Computed values

GGA-PBEsol run on LaAl2Si2 (space group P-3m1) finished: unit cell volume = 106.2 Å³, number of formula units Z = 1, volume per atom = 21.25 Å³
r2SCAN meta-GGA run on PdTl (space group P63/mmc) finished: cell volume (Z = 2) = 86.72 Å³, volume per atom = 21.68 Å³